Co₂Fe₃Ni₂ (R3m) by SevenNet-l3i5 (machine-learned potential) -> bulk elastic modulus 269 GPa